| Compound | Space group | Case | Functional | Remark | Result |
|---|---|---|---|---|---|
| C1 Hf2 Sb1 | R-3m, rhombohedral | - | r²SCAN | - | volume 17.6 Å³ per atom |
| C₁₈H₁₀Cl₂N₂O₄ | P2₁/c, monoclinic | - | r²SCAN+rVV10 shifted to the HSE06 gap | - | refractive index at 589 nm (along b) 1.95; refractive index at 589 nm (at 32° from a) 2.24; refractive index at 589 nm (at 56° from c) 2.58 |
| Rb2CeBr8 | C2/m | - | HSE06 | - | calculated layer band gap 2.61 eV |
| Ag3 Sn2 Te4(010) surface | C2/c, monoclinic | - | r²SCAN+rVV10 | - | surface energy 0.39 J/m² |
| beta-RbNdMo₂O₈ | - | magnesium dopant on a neodymium site (Mg_Nd) | r²SCAN with HSE06 band edges | - | zero phonon line (electron capture at charge 0) 3.56 eV; relaxation energy (electron capture at charge 0) 1.69 eV; mean phonon energy (electron capture at charge 0) 58 meV; classical barrier to nonradiative capture (electron capture at charge 0) 0.52 eV; emission peak if radiative (electron capture at charge 0) 1.87 eV; emission width at 300 K (electron capture at charge 0) 0.82 eV |
| Cl6 K1 Na2 Tl1 | R3, rhombohedral | - | r²SCAN+rVV10 | - | electrons per atom (filled shells, K 3p) 6.0; band centre from the valence band top (filled shells, K 3p) -10.85 eV; electrons per atom (filled shells, Tl 6s) 1.0; band centre from the valence band top (filled shells, Tl 6s) -5.16 eV; electrons per atom (filled shells, Tl 6p) 1.3; electrons per atom (filled shells, Cl 3p) 5.6 |
| C₁₆H₁₃NO₂ | P-1, triclinic | - | r²SCAN+rVV10 | - | formation energy -0.14 eV per atom |
| Hf2FeSi | Amm2 | - | TM | doubtful: it includes the strain energy of another functional's geometry | formation energy -0.60 eV per atom |
| Ir1 P2 Sc6 | P-62m, hexagonal | - | r²SCAN | - | states at the Fermi level 0.51 per eV per atom |
| As1 O5 Sb1 | P2₁2₁2₁, orthorhombic | chlorine dopant on an oxygen site (Cl_O), Wyckoff position 4a (0.05, 0.5, 0.97) | r²SCAN with HSE06 band edges | - | transition level above valence band (+1/-1) 2.83 eV; transition level below conduction band (+1/-1) 1.14 eV |
| F6 Fr5 Tl1 | C2/m, monoclinic | - | r²SCAN | - | volume 27.9 Å³ per atom |
| Ag4 Cu4 Ga4 Gd1 In3 Se15 Te1 | P1, triclinic | - | r²SCAN+rVV10 | - | volume 24.6 Å³ per atom |